- AlNaTe2 (I-42d, #122): HSE06 calculated electronic band gap 3.09 eV
- Mn4Y2Ca3O11 (P1, #1): r2SCAN+U net magnetization 0.00 Bohr magnetons per atom